- Ba₂AuBi₂ (No. 12): r2SCAN+rVV10 elastic stiffness constant C44 25.5 GPa, elastic stiffness constant C55 25.0 GPa, elastic stiffness constant C66 13.2 GPa, elastic stiffness constant C15 -7.7 GPa, elastic stiffness constant C25 -2.1 GPa, elastic stiffness constant C35 -3.0 GPa
- CrGe (No. 38): DFT-r2SCAN elastic stiffness constant C11 215 GPa, elastic stiffness constant C12 30.6 GPa, elastic stiffness constant C13 34.4 GPa, elastic stiffness constant C22 161 GPa, elastic stiffness constant C23 24.8 GPa, elastic stiffness constant C33 192 GPa
- La₂YScSb₄ (No. 10): r2SCAN+rVV10 elastic stiffness constant C46 19.3 GPa
- La₃SnN₂ (No. 59): r2SCAN+rVV10 elastic stiffness constant C44 19.1 GPa, elastic stiffness constant C55 47.0 GPa, elastic stiffness constant C66 33.3 GPa
- ZrCoCu (No. 63): DFT-r2SCAN elastic stiffness constant C11 228 GPa, elastic stiffness constant C12 131 GPa, elastic stiffness constant C13 146 GPa, elastic stiffness constant C22 235 GPa, elastic stiffness constant C23 122 GPa, elastic stiffness constant C33 222 GPa
- Mg₂Pd₃Pt₃ (No. 47): DFT-r2SCAN elastic stiffness constant C11 220 GPa, elastic stiffness constant C12 141 GPa, elastic stiffness constant C13 159 GPa, elastic stiffness constant C22 212 GPa, elastic stiffness constant C23 150 GPa, elastic stiffness constant C33 221 GPa
- Ca₃IrAl₃Si₂ (No. 189): DFT-r2SCAN elastic stiffness constant C11 121 GPa, elastic stiffness constant C12 49.9 GPa, elastic stiffness constant C13 55.5 GPa, elastic stiffness constant C33 162 GPa, elastic stiffness constant C44 70.9 GPa
- Co₄IrGa₅ (No. 123): DFT-r2SCAN elastic stiffness constant C11 282 GPa, elastic stiffness constant C12 152 GPa, elastic stiffness constant C13 146 GPa, elastic stiffness constant C33 324 GPa, elastic stiffness constant C44 111 GPa, elastic stiffness constant C66 117 GPa
- Zn₂GaAl₂ (No. 12): DFT-r2SCAN (remark: elastically unstable) elastic stiffness constant C46 -9.4 GPa
- Sc₂CrFeSi₂C (No. 8): DFT-r2SCAN elastic stiffness constant C11 259 GPa, elastic stiffness constant C12 105 GPa, elastic stiffness constant C13 65.3 GPa, elastic stiffness constant C22 199 GPa, elastic stiffness constant C23 115 GPa, elastic stiffness constant C33 228 GPa
- La3Ni4Ga2 (C2/m): DFT-r2SCAN elastic stiffness constant C44 37.6 GPa, elastic stiffness constant C55 24.1 GPa, elastic stiffness constant C66 12.9 GPa, elastic stiffness constant C15 -12.3 GPa, elastic stiffness constant C25 -4.9 GPa, elastic stiffness constant C35 16.2 GPa
- Y₂Cu₃AuAl₄ (No. 115): DFT-r2SCAN elastic stiffness constant C11 165 GPa, elastic stiffness constant C12 56.0 GPa, elastic stiffness constant C13 84.2 GPa, elastic stiffness constant C33 150 GPa, elastic stiffness constant C44 54.0 GPa, elastic stiffness constant C66 45.1 GPa
- Zr₂AlSn₃ (No. 38): DFT-r2SCAN elastic stiffness constant C11 185 GPa, elastic stiffness constant C12 92.0 GPa, elastic stiffness constant C13 49.9 GPa, elastic stiffness constant C22 172 GPa, elastic stiffness constant C23 50.8 GPa, elastic stiffness constant C33 140 GPa
- jokokuite (MnSO₄·5H₂O): r2SCAN+U+rVV10 elastic stiffness constant C24 1.3 GPa, elastic stiffness constant C25 -3.7 GPa, elastic stiffness constant C26 -3.3 GPa, elastic stiffness constant C34 -1.4 GPa, elastic stiffness constant C35 -3.3 GPa, elastic stiffness constant C36 -2.0 GPa
- Ba₃Sr₄Ca₅ (No. 2): DFT-r2SCAN elastic stiffness constant C44 8.2 GPa, elastic stiffness constant C55 3.4 GPa, elastic stiffness constant C66 4.0 GPa, elastic stiffness constant C14 -1.1 GPa, elastic stiffness constant C15 2.8 GPa, elastic stiffness constant C16 1.3 GPa
- Zn2Fe(PO4)2·4H2O (P21/c): r2SCAN+U elastic stiffness constant C46 2.2 GPa
- Mn(SO₄)₂ (No. 146): r2SCAN+U elastic stiffness constant C15 -0.3 GPa
- Sr₄LaO(BO₃)₃ (No. 8): DFT-r2SCAN elastic stiffness constant C11 142 GPa, elastic stiffness constant C12 66.1 GPa, elastic stiffness constant C13 75.2 GPa, elastic stiffness constant C22 136 GPa, elastic stiffness constant C23 64.6 GPa, elastic stiffness constant C33 138 GPa
- YAu₂Si (No. 62): DFT-r2SCAN elastic stiffness constant C44 50.7 GPa, elastic stiffness constant C55 57.2 GPa, elastic stiffness constant C66 56.7 GPa
- CaGeO3 (P-1): DFT-r2SCAN elastic stiffness constant C44 24.8 GPa, elastic stiffness constant C55 37.9 GPa, elastic stiffness constant C66 38.0 GPa, elastic stiffness constant C14 -2.6 GPa, elastic stiffness constant C15 2.1 GPa, elastic stiffness constant C16 -10.8 GPa
- BaMg₂MnSe₄ (No. 63): r2SCAN+rVV10 elastic stiffness constant C11 97.3 GPa, elastic stiffness constant C12 38.4 GPa, elastic stiffness constant C13 35.8 GPa, elastic stiffness constant C22 94.7 GPa, elastic stiffness constant C23 30.5 GPa, elastic stiffness constant C33 75.4 GPa
- Hf₃Zr₃NiSb₂ (No. 189): DFT-r2SCAN elastic stiffness constant C11 230 GPa, elastic stiffness constant C12 84.4 GPa, elastic stiffness constant C13 82.5 GPa, elastic stiffness constant C33 193 GPa, elastic stiffness constant C44 91.9 GPa
- LaMgSi (No. 139): DFT-r2SCAN elastic stiffness constant C11 112 GPa, elastic stiffness constant C12 44.0 GPa, elastic stiffness constant C13 23.2 GPa, elastic stiffness constant C33 120 GPa, elastic stiffness constant C44 34.8 GPa, elastic stiffness constant C66 64.1 GPa
- La2Ag2O2SeS (P4mm): DFT-r2SCAN elastic stiffness constant C11 152 GPa, elastic stiffness constant C12 53.7 GPa, elastic stiffness constant C13 52.2 GPa, elastic stiffness constant C33 92.0 GPa, elastic stiffness constant C44 32.0 GPa, elastic stiffness constant C66 47.7 GPa